DFT results

1. trigonal HfSn3SSe7 (P3m1), biaxially strained by +1.2% in the (0001) plane: r²SCAN+D3(BJ) minimum optical phonon frequency ω_min at the Γ point (imaginary modes negative) 14.76 cm^-1
2. tetragonal Eu4Sb2O (I4/mmm): MACE-MPA-0 (machine-learned potential) minimum optical phonon frequency ω_min at the Γ point (imaginary modes negative) 27.88 cm^-1
3. PbO2 (I4/m), -3% uniaxial strain along [110]: DFT-HSE06 minimum optical phonon frequency ω_min at the Γ point (imaginary modes negative) 49.25 cm^-1
4. Ti2ZnN (P63/mmc), -2.4% uniaxial strain along [1-100]: MACE-MPA-0 (machine-learned potential) minimum optical phonon frequency ω_min at the Γ point (imaginary modes negative) 66.45 cm^-1
5. tetragonal AlMo4 (I4/m): DFT-PBEsol minimum optical phonon frequency ω_min at the Γ point (imaginary modes negative) 183.4 cm^-1
6. monoclinic ordered In0.4Sc0.6N (C2/m): LC-ωPBE minimum optical phonon frequency ω_min at the Γ point (imaginary modes negative) 135.7 cm^-1
7. monoclinic AgZnSO4F (C2/c): SevenNet-l3i5 (machine-learned potential) minimum optical phonon frequency ω_min at the Γ point (imaginary modes negative) 14.64 cm^-1
8. tetragonal CuGaO2 (I-42d): DFT-PBEsol minimum optical phonon frequency ω_min at the Γ point (imaginary modes negative) -75.24 cm^-1
9. cubic Cd2Si (Fm-3m): HISS minimum optical phonon frequency ω_min at the Γ point (imaginary modes negative) 108.0 cm^-1
10. tetragonal BeAg2SiS4 (I-4): DFT-r2SCAN minimum optical phonon frequency ω_min at the Γ point (imaginary modes negative) 39.13 cm^-1, isotropic average of the lattice thermal conductivity tensor at 300 K 1.497 W/m-K, lattice thermal conductivity perpendicular to the c axis at 300 K 1.587 W/m-K, c-axis component of the lattice thermal conductivity tensor at 300 K 1.317 W/m-K, κ_l,avg (300 K, no isotope scattering) 1.503 W/m-K
11. cubic CsRb2Bi (Fm-3m): HSE12s minimum optical phonon frequency ω_min at the Γ point (imaginary modes negative) 36.41 cm^-1
12. tetragonal Ti5Cu (P4/mmm): MACE-MPA-0 (machine-learned potential) minimum optical phonon frequency ω_min at the Γ point (imaginary modes negative) 96.70 cm^-1
13. CaMgO2 (P4/nmm): DFT-r2SCAN minimum optical phonon frequency ω_min at the Γ point (imaginary modes negative) -112.5 cm^-1, direction-averaged optical dielectric constant 3.352, zero-frequency electronic refractive index (directional average) 1.831, optical birefringence (extraordinary minus ordinary) 0.076
14. SrCaLa2Cu (P4/mmm): DFT-HSE06 minimum optical phonon frequency ω_min at the Γ point (imaginary modes negative) 42.76 cm^-1
15. tetragonal Lu2CrO6 (I-42m), sheared by +4.5% between the [110] and [001] axes: DFT-r2SCAN minimum optical phonon frequency ω_min at the Γ point (imaginary modes negative) 72.18 cm^-1, direction-averaged optical dielectric constant 4.298, zero-frequency electronic refractive index (directional average) 2.073
16. rhombohedral Pb4CdSe2Te3 (R3m): DFT-PBEsol minimum optical phonon frequency ω_min at the Γ point (imaginary modes negative) 33.23 cm^-1
17. orthorhombic Fe6Al3VSi2 (Cmmm), under uniaxial strain of +1.6% in the [001] direction: PET-OMat-S (machine-learned potential) minimum optical phonon frequency ω_min at the Γ point (imaginary modes negative) 184.2 cm^-1
18. CsNaMg2P2 (P4mm): MACE-MPA-0 (machine-learned potential) minimum optical phonon frequency ω_min at the Γ point (imaginary modes negative) 56.78 cm^-1
19. trigonal CsK2ScP2O8 (P-3m1), under uniaxial strain of -1.2% in the [11-20] direction: DFT-r2SCAN minimum optical phonon frequency ω_min at the Γ point (imaginary modes negative) 47.05 cm^-1, direction-averaged optical dielectric constant 2.845, zero-frequency electronic refractive index (directional average) 1.687
20. monoclinic Pd4AuIn (C2/m), under 6 GPa pressure: DFT-r2SCAN minimum optical phonon frequency ω_min at the Γ point (imaginary modes negative) 101.9 cm^-1
21. Ga2Al4PNAs4 (Cm), +3% shear strain between [001] and [010]: DFT-r2SCAN minimum optical phonon frequency ω_min at the Γ point (imaginary modes negative) 82.39 cm^-1
22. cubic NO2: DFT (LDA) minimum optical phonon frequency ω_min at the Γ point (imaginary modes negative) 68.89 cm^-1
23. monoclinic ordered MgS0.25Te0.75 (Cm), biaxially strained by +1% in the (001) plane: DFT-PBEsol minimum optical phonon frequency ω_min at the Γ point (imaginary modes negative) 40.98 cm^-1, direction-averaged optical dielectric constant 5.402, zero-frequency electronic refractive index (directional average) 2.324
24. trigonal ZnSnTeO6 (P312): DFT-r2SCAN minimum optical phonon frequency ω_min at the Γ point (imaginary modes negative) 106.6 cm^-1, direction-averaged optical dielectric constant 4.000, zero-frequency electronic refractive index (directional average) 2.000
25. Sc2SbBi (P63/mmc), at 1 GPa: DFT-PBEsol minimum optical phonon frequency ω_min at the Γ point (imaginary modes negative) 59.34 cm^-1
26. tetragonal Cs2AuCdI (P4/nmm), under 8 GPa pressure: DFT-PBEsol minimum optical phonon frequency ω_min at the Γ point (imaginary modes negative) 23.18 cm^-1
27. monoclinic Al3PAsSb (Cm), sheared by +4.5% between the [010] and [001] axes: DFT-r2SCAN minimum optical phonon frequency ω_min at the Γ point (imaginary modes negative) 54.99 cm^-1
28. rhombohedral Pb2As2STe4 (R3m): r²SCAN+rVV10 minimum optical phonon frequency ω_min at the Γ point (imaginary modes negative) 19.32 cm^-1
29. W4TiN5 (P-6m2): MACE-MPA-0 (machine-learned potential) minimum optical phonon frequency ω_min at the Γ point (imaginary modes negative) 61.22 cm^-1
30. orthorhombic Sr2Ta2O7 (Cmcm), under 10 GPa pressure: DFT-PBEsol minimum optical phonon frequency ω_min at the Γ point (imaginary modes negative) -89.42 cm^-1, direction-averaged optical dielectric constant 4.604, zero-frequency electronic refractive index (directional average) 2.146
31. cubic CdPd2Cu (Fm-3m), using the ZnPd2Cu cell parameters: DFT-PBEsol minimum optical phonon frequency ω_min at the Γ point (imaginary modes negative) 189.8 cm^-1
32. rhombohedral ordered CdS0.25Se0.25Te0.5 (R3m), biaxially strained by -0.5% in the (0001) plane: DFT-PBEsol minimum optical phonon frequency ω_min at the Γ point (imaginary modes negative) 23.17 cm^-1